Computed values

LDA gives MnPd11 (Immm) (FM spin arrangement) a DOS near EF (about ±0.4 eV) of 1.478 states/eV per atom, a spin polarization ratio near the Fermi energy of 11.30 % and a maximum local spin moment of 3.619 μB.

r²SCAN gives TaCo2B2(112) surface (C2/m) a γ_surf of 2.7 J m-2.